Computed values

Q: What does r2SCAN give for La2IrO6 [P21/c]?
A: The cell volume is 264.1 Å³ and the number of atoms in the cell is 18.

Task: estimate the PBE result for Cd₃Te₄Zn [P4̄3m, #215].
Answer: cell volume 276.3 Å³ and number of formula units Z 1